First-principles data

infinite-layer FeSrO$_{2}$, start: r²SCAN; G₀W₀@r²SCAN; r2SCAN+G0W0 band gap 0.93 eV; G0W0/r2SCAN lowest spin-allowed direct bandgap 1.26 eV; CBM exchange splitting ΔE$_{ex}$ (G₀W₀/r²SCAN) 0.00 eV; VBM spin splitting from G0W0 with an r2SCAN starting point 0.00 eV
double perovskite MoMnBa$_{2}$O$_{6}$ (space group Fm$\bar{3}$m, No. 225), start: r²SCAN; G₀W₀@r²SCAN; r2SCAN+G0W0 band gap 2.04 eV; G0W0/r2SCAN lowest spin-allowed direct bandgap 2.04 eV; CBM exchange splitting ΔE$_{ex}$ (G₀W₀/r²SCAN) 0.00 eV; VBM spin splitting from G0W0 with an r2SCAN starting point 0.00 eV